We ran r2SCAN+rVV10 on a-ZnSnOx (Zn:Sn = 55:45) (remark: a learned potential made the glass; this method failed its lab check; its conductivities tend to be low) and found that its vibrational thermal conductivity at 100 K in the Allen–Feldman model is 0.463 W/m·K, its vibrational thermal conductivity at 150 K in the Allen–Feldman model is 0.607 W/m·K, its vibrational thermal conductivity at 200 K in the Allen–Feldman model is 0.704 W/m·K, its vibrational thermal conductivity at 250 K in the Allen–Feldman model is 0.771 W/m·K, its vibrational thermal conductivity at 400 K in the Allen–Feldman model is 0.873 W/m·K and its vibrational thermal conductivity at 500 K in the Allen–Feldman model is 0.903 W/m·K.